| Formula | Symmetry | Theory | Remark | V/N [A^3/atom] |
|---|---|---|---|---|
| NaHgF2 | R-3m, rhombohedral | SevenNet-l3i5 (machine-learned potential) | doubtful: it relaxed to a cell whose proportions differ from the given one's by over 8% | 17.1 |